## bismuth cobalt platinum oxide (Bi2CoPtO8) (Cmmm, No. 65)
r²SCAN+U results
elastic modulus c11: 356 GPa
elastic modulus c12: 23.4 GPa
elastic modulus c13: 93.8 GPa
elastic modulus c22: 334 GPa
elastic modulus c23: 146 GPa
elastic modulus c33: 352 GPa